{"compound": "BaZnAuGa2", "space_group": "Imm2, No. 44", "system": "at the lattice parameters of BaMgAuGa2", "method": "r2SCAN", "resistivity ρ at 300 K [uOhm cm]": 54.7}
{"compound": "L12 ScGa3", "method": "r2SCAN", "resistivity ρ at 300 K [uOhm cm]": 12.6}
{"compound": "ErNi4Cd", "space_group": "F-43m, No. 216", "method": "r2SCAN", "resistivity ρ at 300 K [uOhm cm]": 12.0}
{"compound": "MnB4", "space_group": "Pnnm", "method": "PBEsol", "resistivity ρ at 300 K [uOhm cm]": 36.0}
{"compound": "Na5Ca2LaN2", "space_group": "R-3m", "method": "PBEsol", "resistivity ρ at 300 K [uOhm cm]": 9.8}
{"compound": "Pt4GaSn", "space_group": "P4/mmm, No. 123", "method": "PBEsol", "resistivity ρ at 300 K [uOhm cm]": 5.0}
{"compound": "Sc2Pd3Sn2", "space_group": "R3m, No. 160", "method": "r2SCAN", "resistivity ρ at 300 K [uOhm cm]": 65.1}
{"compound": "CaInAuAl", "space_group": "Cmc21", "method": "r2SCAN", "resistivity ρ at 300 K [uOhm cm]": 16.0}
{"compound": "Ti2HfCN2", "space_group": "Imm2, No. 44", "system": "at the lattice parameters of Ti2NbCN2", "method": "PBEsol", "resistivity ρ at 300 K [uOhm cm]": 13.2}
{"compound": "Pd2HfIn", "space_group": "Fm-3m, No. 225", "method": "r2SCAN", "resistivity ρ at 300 K [uOhm cm]": 56.0}
{"compound": "β-WB", "space_group": "Cmcm", "expt.": "resistivity 25 μΩ cm (β, orthorhombic Bf CrB-type)", "method": "PBEsol+SOC", "resistivity ρ at 300 K [uOhm cm]": 14.0}
{"compound": "aurostibite (gold diantimonide)", "method": "PBEsol+SOC", "resistivity ρ at 300 K [uOhm cm]": 24.0}
{"compound": "MgZn4Al2", "space_group": "C2/m, No. 12", "method": "PBEsol", "resistivity ρ at 300 K [uOhm cm]": 8.9}
{"compound": "ScNi4Sn", "space_group": "F-43m, No. 216", "method": "PBEsol+SOC", "resistivity ρ at 300 K [uOhm cm]": 60.0}
{"compound": "Ag5InGe", "space_group": "P4/mmm, No. 123", "method": "PBEsol", "resistivity ρ at 300 K [uOhm cm]": 8.7}
{"compound": "Sc2RuIn", "space_group": "P4/mmm", "method": "r2SCAN", "resistivity ρ at 300 K [uOhm cm]": 14.0}